Computed values

crystal & symmetry & case & functional & remark & result & experiment \\
\hline
RhAg$_2$Zn$_5$ & #139 & (100) surface, slab thickness = 5.9 Å & DFT-LDA & doubtful: it includes the strain energy of another functional's geometry & surface energy 1.79 J/m² & - \\
In2Si2O7 & Fd-3m & - & r2SCAN meta-GGA & - & shear modulus G 109 GPa; Young's modulus (Y) 287 GPa; Poisson ratio 0.32; mass density 6.30 g cm⁻³; hydrostatic bulk modulus 263 GPa; universal elastic anisotropy index 0.42 & In2Si2O7 (C2/m): density = 5112 kg/m³ \\
Ti$_4$WCo$_3$ & #123 & - & r2SCAN meta-GGA & metallic, and in good metals electrons carry most of the heat & bulk modulus divided by modulus of rigidity 2.18; P-wave velocity V$_P$ 5.77 km s⁻¹; shear wave velocity 3.08 km s⁻¹; average sound speed v$_{avg}$ 3.44 km s⁻¹; Debye temperature T$_D$ 424 K; amorphous limit of the lattice thermal conductivity 1.1 W/mK & - \\
Ca2InGa & P4/mmm & - & r2SCAN meta-GGA & - & 4p orbital population per Ga atom (occupied states) 2.7; barycentre of the filled part of the Ga 4p band referenced to the Fermi energy -1.50 eV & - \\
SrRhSn2 & Cmcm & - & r2SCAN meta-GGA & - & Sr 4d partial density of states at the Fermi level per eV per Sr atom 0.32; Rh 4d partial density of states at the Fermi level per eV per Rh atom 0.49; Sn 5s partial density of states at the Fermi level per eV per Sn atom 0.065; Sn 5p partial density of states at the Fermi level per eV per Sn atom 0.34 & - \\
Cs$_4$CuO$_2$ & #12 & - & r2SCAN+rVV10 & - & E$_{form}$ -1.04 eV/atom & - \\
IO$_2$F & #19 & (101) surface, top layer F, then O & r2SCAN+rVV10 & - & calculated surface band gap 3.39 eV & - \\
ZrVP & #129 & - & r2SCAN meta-GGA & metallic, and in good metals electrons carry most of the heat & bulk modulus divided by modulus of rigidity 2.39; P-wave velocity V$_P$ 6.76 km s⁻¹; shear wave velocity 3.50 km s⁻¹; average sound speed v$_{avg}$ 3.92 km s⁻¹; Debye temperature T$_D$ 469 K; amorphous limit of the lattice thermal conductivity 1.2 W/mK & - \\
NiAuIn & #74 & +2% uniaxial strain parallel to [010] & HSE06 hybrid DFT & - & average DOS within approximately ±0.2 eV of the Fermi level 0.319 states/eV per atom; energy difference ΔE with respect to the unstrained lattice 1.684 meV per atom; uniaxial stress (tension positive) 1.499 GPa & - \\
Ce3Au6Sn5 & Pmmn & - & r2SCAN meta-GGA & - & Ce 5d partial density of states at the Fermi level per eV per Ce atom 0.51; Ce 4f partial density of states at the Fermi level per eV per Ce atom 0.43; Au 5d partial density of states at the Fermi level per eV per Au atom 0.080; Sn 5s partial density of states at the Fermi level per eV per Sn atom 0.046; Sn 5p partial density of states at the Fermi level per eV per Sn atom 0.29 & - \\
Ba$_2$HfS$_4$ & #139 & p-type carriers & r2SCAN + spin-orbit coupling & The undoped crystal's own electrons and holes change the coefficient by 10 μV/K or more up to 10¹⁸ per cm³ at 900 K, and the second set's often at heavier doping and lower temperature too. Those values hang on the gap, and on giving electrons and holes the same relaxation time. r2SCAN usually makes a gap too narrow. HSE06 gives these bands a gap of 1.62 eV & maximum S²σ/τ at 300 K 22 ×10¹⁰ W/(m K² s); maximum S²σ/τ at 600 K 44 ×10¹⁰ W/(m K² s); maximum S²σ/τ at 900 K 54 ×10¹⁰ W/(m K² s) & - \\
AsS$_2$ & #5 & - & r2SCAN+rVV10 and r2SCAN & - & single-crystal elastic constant C46 -4.1 GPa & - \\